PET-MAD, harmonic, on a structure that the potential relaxed and DFT didn't predicts that Ir$_{4}$B (space group #11) has a minimum optical mode frequency at Γ from a machine-learning force field (MLFF, imaginary modes negative) of 6 1/cm, an ω$_{max}$(Γ) (MLIP, no LO-TO splitting) of 727 1/cm, a lowest phonon frequency at cell-doubling wavevectors from a machine-learning potential (negative if imaginary) of 2 1/cm, a wavenumber of the largest imaginary mode from a machine-learned force field (written as negative, 0 if absent) of 0 1/cm, an upper limit of the phonon spectrum predicted by an ML potential of 727 1/cm and a MLIP-predicted mean phonon wavenumber of 225 1/cm.

PET-OMat, harmonic, on a structure that the potential relaxed and DFT didn't predicts that PtHfIrO$_{6}$ (space group #31) has a minimum optical mode frequency at Γ from a machine-learning force field (MLFF, imaginary modes negative) of 17 1/cm, an ω$_{max}$(Γ) (MLIP, no LO-TO splitting) of 789 1/cm, a lowest phonon frequency at cell-doubling wavevectors from a machine-learning potential (negative if imaginary) of 9 1/cm, a wavenumber of the largest imaginary mode from a machine-learned force field (written as negative, 0 if absent) of 0 1/cm, an upper limit of the phonon spectrum predicted by an ML potential of 802 1/cm and a MLIP-predicted mean phonon wavenumber of 378 1/cm.

a learned potential, harmonic, on a structure that the potential relaxed and DFT didn't gives OsTeSe (space group #198) (element: Te) a minimum optical mode frequency at Γ from a machine-learning force field (MLFF, imaginary modes negative) of 110 1/cm, an ω$_{max}$(Γ) (MLIP, no LO-TO splitting) of 244 1/cm, a lowest phonon frequency at cell-doubling wavevectors from a machine-learning potential (negative if imaginary) of 72 1/cm, a wavenumber of the largest imaginary mode from a machine-learned force field (written as negative, 0 if absent) of 0 1/cm, an upper limit of the phonon spectrum predicted by an ML potential of 255 1/cm and a MLIP-predicted mean phonon wavenumber of 182 1/cm.

PET-OMat, harmonic, on a structure that the potential relaxed and DFT didn't predicts that Fe$_{3}$Ru$_{3}$Ag (space group #25) has a minimum optical mode frequency at Γ from a machine-learning force field (MLFF, imaginary modes negative) of 16 1/cm, an ω$_{max}$(Γ) (MLIP, no LO-TO splitting) of 303 1/cm, a lowest phonon frequency at cell-doubling wavevectors from a machine-learning potential (negative if imaginary) of 7 1/cm, a wavenumber of the largest imaginary mode from a machine-learned force field (written as negative, 0 if absent) of 0 1/cm, an upper limit of the phonon spectrum predicted by an ML potential of 312 1/cm and a MLIP-predicted mean phonon wavenumber of 187 1/cm.

PET-MAD, harmonic, on a structure that the potential relaxed and DFT didn't gives HfO(C$_{2}$O$_{4}$) (space group #15) a minimum optical mode frequency at Γ from a machine-learning force field (MLFF, imaginary modes negative) of 53 1/cm, an ω$_{max}$(Γ) (MLIP, no LO-TO splitting) of 1655 1/cm, a lowest phonon frequency at cell-doubling wavevectors from a machine-learning potential (negative if imaginary) of 13 1/cm, a wavenumber of the largest imaginary mode from a machine-learned force field (written as negative, 0 if absent) of 0 1/cm, an upper limit of the phonon spectrum predicted by an ML potential of 1738 1/cm and a MLIP-predicted mean phonon wavenumber of 570 1/cm.